amorphous C58H42 at 1.526 g/cm³
functional: r2SCAN+rVV10
remark: a learned potential made the glass
P: 1.8 GPa